{"formula": "Rh₃Te₂", "sg": "Cmcm, no. 63", "xc": "DFT-r2SCAN", "imaginary part of the interband dielectric function at 3 eV": 13, "imaginary part of the interband dielectric function at 5 eV": 7.6}
{"formula": "NbVMn4", "sg": "F-43m", "xc": "DFT-r2SCAN", "N_4d(E_F) of Nb in states/(eV·Nb atom)": 0.66, "N_3d(E_F) of V in states/(eV·V atom)": 0.90, "N_3d(E_F) of Mn in states/(eV·Mn atom)": 0.55}
{"formula": "C₁₄H₁₂B₂F₈N₂O₂", "sg": "P2₁/c, no. 14", "xc": "r2SCAN+rVV10", "average Bader charge of C [e]": 0.36, "average Bader charge of H [e]": 0.15, "average Bader charge of B [e]": 2.52, "average Bader charge of O [e]": -1.14, "average Bader charge of N [e]": -1.33, "average Bader charge of F [e]": -0.86}
{"formula": "Sr3CaPtO6", "sg": "R-3c", "xc": "DFT-r2SCAN", "electron effective mass in the ab plane [m0]": 4.7, "electron effective mass along the c axis [m0]": 3.8}
{"formula": "SrNi₂RuGa₄", "sg": "R3̄m, no. 166", "xc": "DFT-r2SCAN", "bulk modulus [GPa]": 88}
{"formula": "Sr₂Pd₂Ga", "sg": "Fdd2, no. 43", "xc": "DFT-r2SCAN", "D(E_F) [per eV per atom]": 0.52}
{"formula": "LiZrSb", "sg": "P4/nmm, no. 129", "xc": "r2SCAN+D4", "calculated electronic band gap [eV]": 0.00}
{"formula": "B₄P₃Sb", "sg": "Amm2, no. 38", "case": "+0.75% uniaxial deformation along [001]", "xc": "DFT-r2SCAN", "remark": "without LO-TO splitting", "highest phonon wavenumber at q = 0 (without LO–TO splitting) [cm^-1]": 786}
{"formula": "MgCd3S4", "sg": "P-43m", "case": "interstitial H, in the growth that favours it most", "xc": "r2SCAN+rVV10 with HSE06 band edges", "E_form at the VBM (q = +1) [eV]": 0.04, "E_form at the VBM (q = -1) [eV]": 4.29}
{"formula": "Ca3Ag2", "sg": "P4/mbm", "xc": "DFT-r2SCAN", "mean Bader atomic volume of calcium [Å3]": 19.4, "mean Bader atomic volume of silver [Å3]": 42.9}
{"formula": "Sc₆MoO₁₂", "sg": "R3̄, no. 148", "xc": "DFT-r2SCAN", "energy above the ground-state hull [meV atom⁻¹]": 9, "cohesive energy [eV atom⁻¹]": 6.86, "mass per unit volume [g/cm3]": 4.31}
{"formula": "Sc₃InO", "sg": "Cmcm, no. 63", "xc": "DFT-r2SCAN", "atomic volume [Å^3/atom]": 18.0}
{"formula": "Hf₂Mn₃Fe", "sg": "R3̄m, no. 166", "case": "+2.25% biaxial (101̄0) strain at constant perpendicular cell length", "xc": "PBEsol+DMFT", "maximum PM-phase persistent d-shell moment [μ_B]": 1.030, "largest instantaneous d-electron local moment [μ_B]": 2.283, "quasiparticle mass renormalization": 2.051}
{"formula": "ZrOSe", "sg": "P2₁3, no. 198", "xc": "DFT-r2SCAN", "stiffness matrix element C11 [GPa]": 198, "stiffness matrix element C12 [GPa]": 101, "stiffness matrix element C44 [GPa]": 59.9}
{"formula": "TlAgCuBr₃", "sg": "P2₁/m, no. 11", "xc": "r2SCAN+rVV10", "calculated electronic band gap [eV]": 2.07}
{"formula": "Tl₄GeSiSe₆", "sg": "P1, no. 1", "xc": "r2SCAN+rVV10", "mean Bader atomic volume of thallium [Å3]": 31.0, "mean Bader atomic volume of germanium [Å3]": 15.2, "mean Bader atomic volume of silicon [Å3]": 8.3, "mean Bader atomic volume of selenium [Å3]": 32.9}
{"formula": "tetragonal TlInSe₂", "sg": "I4/mcm, no. 140", "xc": "r2SCAN + spin-orbit coupling", "remark": "The undoped crystal's own electrons and holes change the coefficient by 10 μV/K or more up to 10¹⁸ per cm³ at 900 K, and the second set's often at heavier doping and lower temperature too. Those values hang on the gap, and on giving electrons and holes the same relaxation time. r2SCAN usually makes a gap too narrow. HSE06 gives these bands a gap of 0.89 eV", "undoped electrical conductivity over relaxation time along the a axis at 600 K [×10¹⁸ per Ω m s]": 0.0031, "undoped electrical conductivity over relaxation time along the a axis at 900 K [×10¹⁸ per Ω m s]": 0.056, "intrinsic c-axis conductivity normalised by the relaxation time τ at 600 K [×10¹⁸ per Ω m s]": 0.0023, "intrinsic c-axis conductivity normalised by the relaxation time τ at 900 K [×10¹⁸ per Ω m s]": 0.048}
{"formula": "Rb₃Pb₂Br₃Cl₄", "sg": "Imm2, no. 44", "xc": "r2SCAN shifted to the HSE06 gap + spin-orbit coupling", "calculated absorption onset energy minus bandgap [eV]": 0.01, "threshold energy for direct absorption of 10 per micrometer [eV]": 3.10, "absorption coefficient at 589 nm from direct transitions [per μm]": 0.00, "ideal solar cell efficiency for a 0.5 μm thick absorber with direct absorption only [%]": 18.4}
{"formula": "BiGa2AlS6", "sg": "C2/c", "xc": "r2SCAN shifted to the HSE06 gap + spin-orbit coupling", "calculated absorption onset energy minus bandgap [eV]": 0.14, "threshold energy for direct absorption of 10 per micrometer [eV]": 2.49, "absorption coefficient at 589 nm from direct transitions [per μm]": 1.5, "ideal solar cell efficiency for a 0.5 μm thick absorber with direct absorption only [%]": 19.6}
{"formula": "InGeSe", "sg": "R3̄m, no. 166", "case": "wavelength: 850", "xc": "HSE06 with independent particles, at long wavelengths", "HSE06 independent-particle refractive index in the long-wavelength limit": 2.98, "static-limit birefringence Δn(0) at the HSE06 independent-particle level": 0.103}
{"formula": "MnGaTaO6", "sg": "P42nm", "xc": "r2SCAN+U shifted to the HSE06 gap", "calculated absorption onset energy minus bandgap [eV]": 0.76, "threshold energy for direct absorption of 10 per micrometer [eV]": 3.79, "absorption coefficient at 589 nm from direct transitions [per μm]": 0.00, "ideal solar cell efficiency for a 0.5 μm thick absorber with direct absorption only [%]": 2.1}
{"formula": "ReI₃", "sg": "P2₁/m, no. 11", "xc": "r2SCAN+rVV10", "mean Bader atomic volume of rhenium [Å3]": 16.7, "mean Bader atomic volume of iodine [Å3]": 42.4}
{"formula": "Cd₄SnSe₅", "sg": "I4/mmm, no. 139", "case": "+2% strain along the [110] axis, no transverse cell relaxation", "xc": "DFT (LDA)", "calculated electronic band gap [eV]": 0.00}
{"formula": "Sc₄NbCo₅", "sg": "P4/mmm, no. 123", "xc": "DFT-HSE06", "magnetic moment [μB per atom]": 0.26}